Calculations on HgBiO2 in P6_3/mmc, No. 194 with MACE-MPA-0 (machine-learned potential) yield a unit-cell volume of 159.1 Å³ and a number of atoms in the cell of 8. Calculations on CuAlSeS in Cc, No. 9 with HSE06 hybrid DFT yield a unit-cell volume (Z = 4) of 323.7 Å³ and a volume per atom of 20.23 Å³. With DFT (PBEsol), we obtain for In3NAsSb in P3m1, No. 156 a unit-cell volume of 304.6 Å³, a number of atoms in the cell of 12 and a volume per atom of 25.38 Å³. With DFT (PBE), we obtain for InLiO in P4/mmm, No. 123 a unit-cell volume (3 atoms) of 42.16 Å³.